Simulation summary

the (100) orthorhombic Fe11ReY surface in Imm2 was studied in r2SCAN, where its surface energy equals 2.21 J/m².
The (211) surface of Nb5Si2As in I4/mcm was studied in r2SCAN, where its surface energy equals 2.30 J/m².
Within r2SCAN, the (010) orthorhombic Pd3Ge surface in Cmcm (top layer Pd, then 2 Pd) is found to have a surface energy of 1.39 J/m².
Within PBEsol, the (11-20) surface of BaIrO3 in P63mc (11.4 Å film) is found to have a surface energy of 0.67 J/m².
the (001) gamma-UO3 surface in I4_1/amd was studied in r2SCAN, where its surface energy equals 0.56 J/m².
Within r2SCAN, the (101) tetragonal NbTi2La2RbO10 surface in P4mm is found to have a surface energy of 0.96 J/m².
the (010) monoclinic FeSeS surface in P2_1/c (slab thickness = 5.5 Å) was studied in PET-OMat-S (machine-learned potential), where its surface energy equals 0.90 J/m².
the (21-30) wurtzite CdSe surface was studied in r2SCAN+rVV10, where its surface energy equals 0.44 J/m².
Within r2SCAN, the (011) surface of BaYAlTiO6 in Pc is found to have a surface energy of 1.35 J/m².
The (010) surface of Sc6Cu5Zn in Cmmm (13.7 Å film) was studied in SG4 (remark: doubtful: it includes the strain energy of another functional's geometry), where its surface energy equals 1.46 J/m².
the (001) monoclinic W4BaB4 surface in C2/m was studied in r2SCAN, where its surface energy equals 0.24 J/m².
Within r2SCAN, the (111) Heusler SnNbNi2 surface (top layer half a plane of Sn, then Ni) is found to have a surface energy of 1.48 J/m².
Within r2SCAN, the (110) surface of Nb6O in Pmma is found to have a surface energy of 2.36 J/m².
Within r2SCAN, the (10-17) ilmenite-type TiNiO3 surface is found to have a surface energy of 1.14 J/m².
Within PET-OMAD-S (machine-learned potential), the (11-20) surface of ScZn2 in P6/mmm (8.6 Å film) is found to have a surface energy of 1.54 J/m².
Within r2SCAN, the (01-12) rhombohedral Mo6SmS8 surface in R-3 (top layer half a plane of S, then Mo) is found to have a surface energy of 0.73 J/m².